First-principles data

Calculations on Cu3Al (space group P4/mmm, #123) with DFT-r2SCAN yield a ⟨V_Bader⟩(Cu) of 13.7 Å3 and a ⟨V_Bader⟩(Al) of 7.2 Å3.